Computed values

zinc-blende BP (F-43m, cubic), under uniaxial strain of +1.6% in the [001] direction by DFT-r2SCAN -> harmonic mean of the directional hole effective masses 0.264 m_0, elastic strain energy 3.086 meV atom⁻¹, applied uniaxial stress (σ > 0 for tension) 5.415 GPa
LuAsO4 (I41/amd, tetragonal) by DFT-r2SCAN (remark: doubtful) -> harmonic mean of the directional hole effective masses 2.377 m_0